{"formula": "Sr₂CaCr₆O₁₂", "sg": "P6̄", "xc": "PBE+U", "remark": "another spin order may be lower", "total magnetic moment per formula unit [μB]": 18.00}
{"formula": "Pb₂TeO₅", "sg": "C2/c", "xc": "r2SCAN+rVV10", "total magnetic moment per formula unit [μB]": 0.00}
{"formula": "LaRhBiO6", "sg": "P312", "xc": "PBEsol", "remark": "another spin order may be lower", "magnetic moment [μB/formula unit]": 0.97}
{"formula": "Cu₂MnZrS₄", "sg": "Fmm2", "xc": "HISS", "magnetic moment [μB/formula unit]": 0.00}
{"formula": "Be₂ZrN₂", "sg": "P6₃/mmc", "xc": "r2SCAN+rVV10", "total spin moment [μB/formula unit]": 0.00}
{"formula": "Ru₃SnB", "sg": "Pm3̄m", "xc": "r2SCAN", "magnetic moment [μB/formula unit]": 0.00}
{"formula": "AlTi3N5", "sg": "I-4m2", "xc": "r2SCAN", "total spin moment per formula unit [μB]": 0.00}
{"formula": "Fe₃Pt₂Ni₃", "sg": "P4mm", "xc": "rev-vdW-DF2", "remark": "another spin order may be lower", "total magnetic moment [μB per formula unit]": 11.02}
{"formula": "1H-CaAlSi", "sg": "P6̄m2", "xc": "PBE", "total spin moment per formula unit [μB]": 0.00}
{"formula": "B2O3", "sg": "Imm2", "xc": "r2SCAN", "total magnetic moment per formula unit [μB]": 0.00}
{"formula": "CuRhTe2", "sg": "P-3m1", "xc": "r2SCAN", "total spin moment [μB/formula unit]": 0.00}
{"formula": "HoB3", "sg": "Pmc21", "xc": "r2SCAN", "remark": "4f moments left out", "total magnetic moment [μB/formula unit]": 0.00}